Simulation summary

formula; symmetry; theory; remark; magnetization M [μB/atom]
HgH2PO4; P-1; HSE06+D3; -; 0.00
K2HgGeS4; I-42m; HSEsol; -; 0.00
Np2Ti; P6/mmm; r2SCAN; -; 0.00
BaO; R3m; r2SCAN; -; 0.00
IrTeCl; C2/m; r2SCAN+rVV10; -; 0.00
cotunnite-type ThS2; -; r2SCAN; -; 0.00
KLaEuF6; P-6; r2SCAN; the magnetic order is undecided; 0.78
Cd2PtEu; Cmcm; r2SCAN; -; 0.00